Within r²SCAN + SOC, tetragonal Cr1 Cu2 Rb2 S4 (P4_2/mcm, tetragonal) is found to have a μ_orb of Cu (spins ∥ c) of 0.005 μ_B, a μ_orb of Cr (spins ∥ c) of -0.037 μ_B, a local orbital moment on Cu for spin quantisation along the a axis of 0.003 μ_B and a local orbital moment on Cr for spin quantisation along the a axis of -0.024 μ_B.
Within r²SCAN + SOC, rhombohedral F6 Mn1 Zn1 (R-3, rhombohedral) is found to have a μ_orb of Mn (spins ∥ c) of -0.019 μ_B and a local orbital moment on Mn for spin quantisation along the a axis of -0.019 μ_B.
Within r²SCAN + SOC, hexagonal Al3 Co2 Pt1 Zr3 (P-62m, hexagonal) is found to have a local orbital moment on Co for spin quantisation along the a axis of 0.046 μ_B.
monoclinic Ga1 Ti2 V2 (C2/m, monoclinic) was studied in r²SCAN + SOC, where its Ti orbital magnetic moment (spin quantization axis along b) equals -0.011 μ_B and its V orbital magnetic moment (spin quantization axis along b) equals -0.015 μ_B.